formula  symmetry  functional  remark  result
SnSiO4  P-421m  DFT-PBEsol  -  volume of the unit cell 118.9 Å³; number of atoms in the cell 12
CaMn2F6  P42/mnm  r2SCAN+U  -  unit cell volume 252.7 Å³; number of formula units Z 2
Bi2ZrS4  No. 166  r2SCAN+rVV10  -  unit-cell volume (hexagonal axes) 503.4 Å³; number of atoms in the cell 21; volume per atom 23.97 Å³
La2Ni12P7  No. 147  DFT-PBE  -  cell volume 273.8 Å³; number of formula units Z 1
Ag2GaAlO4  No. 164  r2SCAN+rVV10  -  unit cell volume (8 atoms) 90.96 Å³; volume per atom 11.37 Å³
TlSbZr2O6  Amm2  MACE-MPA-0 (machine-learned potential)  -  unit cell volume (Z = 2) 302.2 Å³
Ca4SeS3  No. 221  PET-MAD-S 1.6+D3(BJ) (machine-learned potential)  -  conventional cell volume 188.0 Å³; number of formula units Z 1
ScAlO3  No. 148  DFT-PBEsol  -  unit cell volume (hexagonal axes, Z = 6) 299.9 Å³
Au3Al3SeS5  No. 8  r2SCAN+SOC  -  volume of the conventional unit cell (Z = 2) 477.7 Å³
Li2Bi2O2SSe  No. 99  vdW-DF2  -  unit cell volume 150.0 Å³; number of formula units Z 1; volume per atom 18.75 Å³
antifluorite Li2S  No. 225  DFT-PBEsol  doubtful  unit-cell volume (Z = 4) 180.8 Å³
Y3Sc2Al3O12  Ia-3d  DFT-PBE  -  cell volume 1917 Å³; number of formula units Z 8; volume per atom 11.98 Å³
PdNi2Al3  No. 123  DFT (r2SCAN)  -  cell volume 75.44 Å³; number of formula units Z 1
YInSc2Te2  No. 99  PET-OMat-S (machine-learned potential)  -  unit cell volume 160.9 Å³; number of atoms in the cell 6
CoWP2  No. 194  DFT-PBEsol  -  cell volume V 102.9 Å³; number of atoms in the cell 8
IrCu2  No. 164  DFT (r2SCAN)  -  volume of the unit cell 38.13 Å³; number of atoms in the cell 3
MgZnSe2  No. 156  DFT-PBEsol  -  unit-cell volume 97.12 Å³; number of atoms in the cell 4; volume per atom 24.28 Å³
Ta4C3P  No. 166  DFT (LDA)  -  cell volume V (hexagonal axes, 24 atoms) 288.3 Å³
H2CdGeO4  No. 6  DFT-PBEsol  -  conventional cell volume 71.42 Å³; number of formula units Z 1
Sc2NaAgTe4  No. 46  PET-MAD-S 1.6 (machine-learned potential)  -  unit-cell volume 891.0 Å³; number of atoms in the cell 32; volume per atom 27.84 Å³
GaZr4P2Te4  Pmma  DFT (r2SCAN)  -  cell volume (22 atoms) 566.3 Å³
Pb2FeH6  No. 225  MACE-MPA-0 (machine-learned potential)  -  unit-cell volume (Z = 4) 393.8 Å³
W3TaMo2B2P2  No. 6  DFT-PBE  -  conventional cell volume 132.7 Å³; number of atoms in the cell 10
PdTl2In  No. 64  DFT (r2SCAN)  -  unit-cell volume 781.1 Å³; number of formula units Z 8
Sr4PtO6  No. 167  DFT (r2SCAN)  -  cell volume (hexagonal axes, Z = 6) 980.8 Å³
MnU2N2  No. 139  r2SCAN+rVV10  -  unit cell volume (10 atoms) 183.9 Å³
anatase-type ZrO2  I41/amd  WC  -  unit cell volume (Z = 4) 169.2 Å³; volume per atom 14.10 Å³
SrAu2MgSn  No. 119  DFT (r2SCAN)  -  cell volume 241.5 Å³; number of atoms in the cell 10
NbV  No. 227  r2SCAN+D4  -  unit-cell volume (Z = 8) 255.7 Å³
Ba3Sr3S2Se4  No. 8  DFT-PBEsol  -  unit cell volume (Z = 2) 752.3 Å³; volume per atom 31.34 Å³
Ca8La8NiCo7Nb8O48  P1  r2SCAN+U  -  unit cell volume 991.2 Å³; number of atoms in the cell 80
Nb6Mo  No. 148  DFT (r2SCAN)  -  cell volume V (hexagonal axes, Z = 3) 369.3 Å³